First-principles data

Compound  Space group  Functional  Remark  Result
Au1 B1 Ge30 Ni24 Pt7 Si1  P1, no. 1  DFT (r2SCAN)  -  volume of the conventional unit cell 896.0 Å³; number of atoms in the cell 64
Ga1 Sb1 Se3  Pnma, no. 62  HSE06+D3  -  volume of the conventional unit cell 485.4 Å³; number of formula units Z 4
Rb2KInF6  Fm-3m  DFT (r2SCAN)  -  volume of the conventional unit cell (40 atoms) 758.8 Å³; volume per atom 18.97 Å³
SbBr₃ (antimony(III) bromide)  C2/m, no. 12  PBE+D3(BJ)  -  volume of the conventional unit cell 541.8 Å³; number of atoms in the cell 16
C5 W6  C2/m, no. 12  DFT-PBEsol  -  volume of the conventional unit cell (22 atoms) 237.8 Å³; volume per atom 10.81 Å³
Al2 Ni1 Pt4 Ru3  Amm2, no. 38  MACE-MPA-0 (machine-learned potential)  -  volume of the conventional unit cell (20 atoms) 283.9 Å³; volume per atom 14.20 Å³
Ti2WMoC4  C2/m  DFT (r2SCAN)  -  volume of the conventional unit cell 163.5 Å³; number of formula units Z 2
CsLiMoO₄ (caesium lithium molybdate)  I4̄, no. 82  r²SCAN+rVV10  -  volume of the conventional unit cell (Z = 2) 278.5 Å³
Nb1 V1  Pm3̄m, no. 221  DFT-PBE  -  volume of the conventional unit cell (Z = 1) 31.68 Å³
Ba1 Mg1 S2  Pnma, no. 62  DFT (r2SCAN)  -  volume of the conventional unit cell 422.5 Å³; number of formula units Z 4
In4 S5  R3̄m, no. 166  DFT (r2SCAN)  -  volume of the conventional unit cell (hexagonal axes) 615.3 Å³; number of atoms in the cell 27
Ni1 Pd2 Si2 W1  P3m1, no. 156  DFT-PBEsol  -  volume of the conventional unit cell (6 atoms) 79.74 Å³; volume per atom 13.29 Å³
C2 Fe3 Ga2 Nb3  P4̄m2, no. 115  DFT-PBE  -  volume of the conventional unit cell 135.8 Å³; number of formula units Z 1
TaNbO5  P21/m  MACE-MPA-0 (machine-learned potential)  -  volume of the conventional unit cell 202.2 Å³; number of atoms in the cell 14
SnCN2  R-3m  DFT-PBEsol  -  volume of the conventional unit cell (hexagonal axes) 190.6 Å³; number of atoms in the cell 12
Ag3 Eu1 Ga1  I4mm, no. 107  PET-OMat-S (machine-learned potential)  doubtful: it relaxed to a cell whose proportions differ from the given one's by over 8%  volume of the conventional unit cell 224.6 Å³; number of atoms in the cell 10; volume per atom 22.46 Å³
RbPdRhF6  Imma  DFT (r2SCAN)  -  volume of the conventional unit cell (36 atoms) 589.0 Å³; volume per atom 16.36 Å³
LiIn  Fd-3m  vdW-DF3-opt2  -  volume of the conventional unit cell 318.6 Å³; number of formula units Z 8
O5 P1 Ta1  C2/c, no. 15  DFT-PBE  -  volume of the conventional unit cell (Z = 4) 366.5 Å³
Cu1 In5 Zr1  P4/mmm, no. 123  r²SCAN+SOC  -  volume of the conventional unit cell 152.3 Å³; number of atoms in the cell 7
2H-NbSe2  P63/mmc  rVV10  -  volume of the conventional unit cell (6 atoms) 138.5 Å³
Al1 Co8 Ta2 Ti1  P3m1, no. 156  SevenNet-l3i5 (machine-learned potential)  -  volume of the conventional unit cell (Z = 1) 148.3 Å³
TaP  I41md  DFT-PBEsol  -  volume of the conventional unit cell (8 atoms) 123.7 Å³
zircon-type lanthanum(III) phosphate  -  DFT-PBEsol  -  volume of the conventional unit cell 326.0 Å³; number of formula units Z 4